{"compound": "Sc-Pd-Ag compound ScPd14Ag", "space_group": "P4/mmm, tetragonal", "system": "neutral Pd monovacancy (site 2 of 5), 32 atoms per supercell", "method": "r2SCAN+D3(BJ)", "density of states within about 0.4 eV of the Fermi level [states/eV per atom]": 1.079}
{"compound": "silver tin selenide (Ag5SnSe6)", "space_group": "C2/m, monoclinic", "system": "neutral Ag monovacancy (site 1 of 3), 36 atoms per supercell", "method": "HSE06 hybrid DFT", "density of states within about 0.4 eV of the Fermi level [states/eV per atom]": 0.330}
{"compound": "Ti-Ag compound TiAg", "space_group": "P-6m2, hexagonal", "system": "m/n superlattice, m = 3, n = 3", "method": "DFT-LDA", "density of states within about 0.4 eV of the Fermi level [states/eV per atom]": 0.844}
{"compound": "Sn4P5N3", "space_group": "R3, rhombohedral", "method": "r2SCAN meta-GGA", "density of states within about 0.4 eV of the Fermi level [states/eV per atom]": 0.186, "energy of mixing from SnN2 and SnP2 in the Pa-3 structure [meV/atom]": 84.00}
{"compound": "Zr-Fe-Rh-Ga compound ZrFeRhGa", "space_group": "F-43m, cubic", "system": "neutral Zr on the Ga site, 32 atoms per supercell", "method": "mBEEF", "density of states within about 0.4 eV of the Fermi level [states/eV per atom]": 0.528}
{"compound": "Ti-Ta-Al compound Ti4TaAl5", "space_group": "P4/mmm, tetragonal", "system": "Ga substitutional on Al (site 2 of 3), sublattice concentration 1/20", "method": "r2SCAN+SOC", "density of states within about 0.4 eV of the Fermi level [states/eV per atom]": 0.729}
{"compound": "AuAg2", "space_group": "Fddd", "system": "Zn substituting for Ag (next to 8 Ag and 4 Au), 1 in 16", "method": "r2SCAN+SOC", "density of states within about 0.4 eV of the Fermi level [states/eV per atom]": 0.274}
{"compound": "GePb6C6Sn", "space_group": "R3m", "method": "r2SCAN meta-GGA", "density of states within about 0.4 eV of the Fermi level [states/eV per atom]": 0.251}
{"compound": "Nb-Ir-Co compound NbIrCo2", "space_group": "P4/mmm, tetragonal", "system": "neutral Nb monovacancy, 32 atoms per supercell", "method": "r2SCAN meta-GGA", "density of states within about 0.4 eV of the Fermi level [states/eV per atom]": 0.938}
{"compound": "WTi5C6", "space_group": "P-6m2", "method": "r2SCAN meta-GGA", "density of states within about 0.4 eV of the Fermi level [states/eV per atom]": 0.357}
{"compound": "MnTiVSe4", "space_group": "Cm", "system": "spins up-up-down-down", "method": "mBEEF", "density of states within about 0.4 eV of the Fermi level [states/eV per atom]": 0.517, "largest spin moment on one atom [μB]": 4.044, "energy relative to the parallel start [meV per Mn atom]": 18.69}
{"compound": "Pt-In-Bi compound Pt5InBi", "space_group": "P4/mmm, tetragonal", "method": "MS-B86bl", "density of states within about 0.4 eV of the Fermi level [states/eV per atom]": 0.398}
{"compound": "Fe2Co3Ge", "space_group": "P-3m1", "method": "GGA-PBEsol", "density of states within about 0.4 eV of the Fermi level [states/eV per atom]": 0.968, "spin polarisation near the Fermi level [%]": -60.47, "shear modulus (Hill average) [GPa]": 88.45, "Young's modulus (Hill average) [GPa]": 233.0, "elastic constant C11 [GPa]": 365.4, "elastic constant C12 [GPa]": 149.7}
{"compound": "Co-Mn compound CoMn", "space_group": "P4/mmm, tetragonal", "method": "PBEsol+SOC", "density of states within about 0.4 eV of the Fermi level [states/eV per atom]": 1.519, "largest spin moment on one atom [μB]": 2.740, "largest orbital moment on one atom, in size [μB]": 0.078}
{"compound": "Ti5In2N3", "space_group": "R-3m", "system": "Pb substituting for In, 1 in 8", "method": "r2SCAN-L", "density of states within about 0.4 eV of the Fermi level [states/eV per atom]": 0.552}
{"compound": "zinc lead bismuth antimonide (ZnPbBiSb)", "space_group": "Cc, monoclinic", "method": "r2SCAN meta-GGA", "density of states within about 0.4 eV of the Fermi level [states/eV per atom]": 0.181, "highest zone-centre vibration of the computed cell [cm⁻¹]": 197.3}